DFT results

Formula	Symmetry	System	Method	Remark	Result
BiBaS3	Pm-3m	-	LAK	-	E_f -0.93 eV atom⁻¹
YCo2Ga	R-3m	-	DFT (r2SCAN)	-	ε′(633 nm) -4.6; dielectric loss factor ε″ at 633 nm wavelength 20
C24H30S2Se4	P-1	-	r2SCAN+rVV10	-	energy above hull (E_hull) 127 meV/atom; E_coh per atom 4.57 eV atom⁻¹; density 1.96 g/cm³
Hg2AgBS4	Pmn2_1	(110) face, Ag-terminated, with S beneath	DFT (r2SCAN)	-	calculated surface bandgap Eg 0.99 eV
B27 TiSi	-	interstitial magnesium	DFT (r2SCAN)	-	E_bind (single Mg interstitial) -5.71 eV; single-Mg insertion potential -2.85 V; effective volume of one added magnesium atom 20.2 Å^3; net spin moment change of the simulation cell after inserting one magnesium atom 0.00 μB
IrCu2Na3O6	C2/m	-	DFT (r2SCAN)	-	Cu spin moment magnitude (with SOC) 0.83 μB; Ir spin moment magnitude (with SOC) 0.45 μB; O spin moment magnitude (with SOC) 0.26 μB
BiAsO3	Pc	-	a fit to the RPA's screening (on r2SCAN's bands)	-	range-separation parameter μ 1.31 Å⁻¹
C12H32CaO19	C2	-	r2SCAN+rVV10	-	electric field gradient Vzz at Ca -2.08 ×10²¹ V/m²; Ca-site field-gradient asymmetry parameter 0.98; Ca quadrupolar coupling magnitude 2.05 MHz; highest Ca NQR frequency 0.395 MHz
Mn2ZrF8·6H2O	C2/c	-	r2SCAN+U+rVV10	without LO-TO splitting	highest-frequency Γ mode without LO–TO splitting 3500 cm^-1
Au2KCs3Sb2	Pm	-	r2SCAN+rVV10	-	electric field gradient Vzz at K 0.115 ×10²¹ V/m²; K-site field-gradient asymmetry parameter 0.12; K quadrupolar coupling magnitude 0.168 MHz; highest K NQR frequency 0.084 MHz
Ga3CuZr2	P6_3/mmc	-	DFT (r2SCAN)	-	perceptual lightness L* 77; CIELAB a* 0.00; b* (CIELAB color) 3; C* 3
CuYSe2	P2/m	-	DFT (r2SCAN)	-	volume per atom 23.1 Å³/atom
CuCaBN	P4/nmm	-	MVS	-	near-Fermi-level density of states (DOS, window half-width ≈ 0.4 eV) 0.247 states/eV per atom
amorphous W0.64Mo0.36	-	-	DFT (r2SCAN)	a learned potential made the glass; some cells are partly ordered	harmonic specific heat at 500 K 0.161 J g⁻¹ K⁻¹; harmonic specific heat at 600 K 0.162 J g⁻¹ K⁻¹
HgCd4STe4	R3m	-	DFT-PBEsol	-	volume per atom 32.2 Å³/atom
VAl0.75Pt2.25	I4/mmm	configurationally random alloy	DFT (r2SCAN)	-	volume per atom 14.8 Å³/atom
Ta3HfC2	C2/m	-	DFT (r2SCAN)	-	near-Fermi-level density of states (DOS, window half-width ≈ 0.4 eV) 0.452 states/eV per atom
Zr6C3O2	C2/m	O_i migration, path: the easiest	r2SCAN on a learned potential's paths	-	migration barrier Em 3.10 eV
VRb2As2	Ibam	-	r2SCAN+rVV10	-	electron effective mass m* 0.27 m_0
AlCaF5	Immm	-	DFT (r2SCAN)	-	elastic tensor component C44 14.9 GPa; elastic tensor component C55 14.3 GPa; elastic tensor component C66 64.5 GPa
Nb2SrBa3O9	P6_3/mmc	holes in the valence band	r2SCAN with spin–orbit coupling	-	highest power factor normalised by the relaxation time at 300 K 6.3 ×10¹⁰ W/(m K² s); highest power factor normalised by the relaxation time at 600 K 12 ×10¹⁰ W/(m K² s); highest power factor normalised by the relaxation time at 900 K 17 ×10¹⁰ W/(m K² s)
Cu2(SeO3)2·H2O	P21/c	-	DFT (r2SCAN)	-	bulk modulus 46 GPa
Ni8Si2As	Immm	-	DFT (r2SCAN)	-	ωp 3.40 eV; RMS Fermi velocity 3.24 ×10⁵ m/s; product of electrical resistivity ρ and carrier mean free path λ 15.1 ×10⁻¹⁶ Ω m²; lowest Drude plasma frequency 2.68 eV; highest plasma frequency ωp in any direction 3.87 eV; ρ0λ along the best axis 11.1 ×10⁻¹⁶ Ω m²
RhY3K3O8	R-3m	-	DFT (r2SCAN)	-	electric field gradient Vzz at K -4.88 ×10²¹ V/m²; K-site field-gradient asymmetry parameter 0.11; K quadrupolar coupling magnitude 7.12 MHz; highest K NQR frequency 3.57 MHz; electric field gradient Vzz at Y 13.5 ×10²¹ V/m²; Y-site field-gradient asymmetry parameter 0.21